When a neutral vacancy on the N sublattice in Y₃NTe₃ (space group #14) (N-rich) is calculated with r2SCAN+rVV10, the formation energy E_f is 4.65 eV.
We ran HSE on a neutral vacancy on the In sublattice (site 2 of 2) in indium gallium aluminum antimonide InGaAlSb₃ (space group #156) (36-atom cell, from the pure elements) (remark: doubtful: it includes the strain energy of another functional's geometry) and found that its formation energy E_f is 2.73 eV.
When neutral antisite Fe on the Ni sublattice in L12 Fe₃Ni (32-atom cell, Ni-rich) is calculated with r²SCAN, the formation energy E_f is 0.34 eV.
When neutral interstitial Ge in calcium indium germanide Ca₃In₄Ge₂ (space group #157) (27-atom cell, from the pure elements) is calculated with r²SCAN, the formation energy E_f is 1.94 eV.
We ran r2SCAN+D3(BJ)-ATM on a neutral vacancy on the Ag sublattice (site 1 of 2) in Ag₂ZnAsS₄ (space group #82) (32-atom cell, from the pure elements) and found that its formation energy E_f is 0.19 eV.
When a neutral vacancy on the N sublattice in TiW₇Si₁₃N₂₈ (space group #146) (N-rich) is calculated with r²SCAN, the formation energy E_f is 3.11 eV.
When a neutral vacancy on the Pt sublattice (site 3 of 5) in Y₃Pt₁₂Ga intermetallic (space group #123) (32-atom cell, from the pure elements) is calculated with GGA-PBEsol, the formation energy E_f is 1.96 eV.
We ran GGA-PBEsol on a neutral vacancy on the Pd sublattice (site 1 of 4) in Pt₂Pd₈Sn intermetallic (space group #2) (33-atom cell, from the pure elements) and found that its formation energy E_f is 1.30 eV.